First-principles data

* tetragonal Sc<sub>4</sub>TiIr<sub>5</sub> (P4/mmm): PET-OMAD-S (machine-learned potential) volume of the unit cell 159.3 Å³, number of atoms in the cell 10
* tetragonal La<sub>5</sub>BiSe<sub>4</sub> (I4/m): r²SCAN volume of the conventional unit cell (20 atoms) 602.4 Å³
* trigonal RbSnInCl<sub>6</sub> (P312): WC unit cell volume 304.9 Å³, number of atoms in the cell 9, volume per atom 33.88 Å³
* rhombohedral CuSn<sub>2</sub>Sb (R3m): PBEsol volume of the unit cell (hexagonal axes, Z = 3) 284.9 Å³
* monoclinic Pd<sub>8</sub>In<sub>2</sub>Bi (C2/m): r²SCAN volume of the unit cell 367.0 Å³, number of formula units Z 2
* KGaS2 (I4/mcm): PBEsol cell volume (Z = 4) 360.5 Å³
* orthorhombic Sr<sub>2</sub>NbN<sub>3</sub> (Cmc2<sub>1</sub>): r²SCAN conventional cell volume 451.0 Å³, number of formula units Z 4
* trigonal HfTaV<sub>4</sub>N<sub>6</sub> (P3m1): LDA volume of the conventional unit cell (Z = 1) 109.0 Å³
* rhombohedral PbMn<sub>3</sub>I<sub>8</sub> (R-3m): r2SCAN+U+rVV10 volume of the conventional unit cell (hexagonal axes, 36 atoms) 1310 Å³
* tetragonal Al<sub>2</sub>PSb (P-4m2): LDA unit cell volume 95.65 Å³, number of formula units Z 1
* tetragonal SrIr<sub>4</sub>Ge<sub>6</sub> (I-42m): r²SCAN volume of the conventional unit cell 398.6 Å³, number of atoms in the cell 22, volume per atom 18.12 Å³
* Sr2TiHfO6 (P4/mmm): PBEsol unit cell volume 128.4 Å³, number of atoms in the cell 10, volume per atom 12.84 Å³